Calculated properties

[PBEsol] Hf₅Os₄Co intermetallic (space group P4/mmm): unit cell volume (10 atoms) = 164.4 Å³, volume per atom = 16.44 Å³
[r2SCAN] LiC2S2 (space group C2/m): unit cell volume = 372.4 Å³, number of atoms in the cell = 20, volume per atom = 18.62 Å³
[TM] SrPbSb₂O₄Cl₂ (space group Amm2): unit cell volume (20 atoms) = 369.9 Å³
[PBEsol] BaZnCu intermetallic (space group P6̄m2): unit cell volume (Z = 1) = 75.13 Å³
[r2SCAN] Hf₆WZn₅ intermetallic (space group Cmmm): unit cell volume = 429.6 Å³, number of atoms in the cell = 24
[PBEsol] CSn3 (space group Pm): unit cell volume = 293.5 Å³, number of atoms in the cell = 12
[SevenNet-l3i5+D3(BJ) (machine-learned potential)] Y₂ScAlO₆ (yttrium scandium aluminum oxide) (space group R3̄): unit cell volume (hexagonal axes) = 342.0 Å³, number of atoms in the cell = 30
[Tersoff (force field)] orthorhombic tridymite (SiO₂) (space group C222₁): unit cell volume (Z = 8) = 376.9 Å³
[HSE06] YPdRhGe₂ (yttrium palladium rhodium germanide) (space group I4̄m2): unit cell volume (10 atoms) = 176.3 Å³
[r2SCAN] LiLu₂AgMg₈S₁₂ (space group F222): unit cell volume (Z = 4) = 1766 Å³, volume per atom = 18.40 Å³
[HSE06] MgSc₂Cu intermetallic (space group P4/mmm): unit cell volume (Z = 1) = 82.21 Å³
[r2SCAN] TiV₃C₄ (titanium vanadium carbide) (space group Pm3̄m): unit cell volume (8 atoms) = 73.44 Å³
[r2SCANh] BaCaV₂O₇ (barium calcium vanadium oxide) (space group C2): unit cell volume = 355.4 Å³, number of atoms in the cell = 22, volume per atom = 16.16 Å³
[r2SCAN+rVV10] Hg₂TeSe (space group I4̄2d): unit cell volume (16 atoms) = 508.2 Å³
[r2SCAN+D3(BJ)] LiNbO3-type LiTaO₃: unit cell volume (hexagonal axes) = 311.5 Å³, number of atoms in the cell = 30, volume per atom = 10.38 Å³
[r2SCAN] HgCd2PoSe2 (space group Imm2): unit cell volume = 383.8 Å³, number of formula units Z = 2, volume per atom = 31.98 Å³
[EAM (force field)] Co2Ag3 (space group R-3m): unit cell volume (hexagonal axes, 15 atoms) = 222.4 Å³, volume per atom = 14.83 Å³
[TM] Pd₆Te₃Se (space group R3): unit cell volume (hexagonal axes) = 605.3 Å³, number of formula units Z = 3
[PET-OMAD-S (machine-learned potential)] Ti₂CSi (space group P6₃/mmc): unit cell volume = 100.6 Å³, number of atoms in the cell = 8, volume per atom = 12.58 Å³
[r2SCAN] Ta₄MnRu intermetallic (space group Pmmn): unit cell volume (12 atoms) = 192.2 Å³
[BEEF-vdW] CsDyZnTe₃ (cesium dysprosium zinc telluride) (space group Cmcm): unit cell volume = 917.5 Å³, number of atoms in the cell = 24, volume per atom = 38.23 Å³
[PET-OMat-S (machine-learned potential)] NbMo₇ intermetallic (space group I4/mmm): unit cell volume (16 atoms) = 257.1 Å³, volume per atom = 16.07 Å³
[optB86b-vdW] MoRh2Cu (space group I4/mmm): unit cell volume (Z = 2) = 109.2 Å³, volume per atom = 13.65 Å³
[revPBE] cubic AlBiO₃: unit cell volume (5 atoms) = 55.55 Å³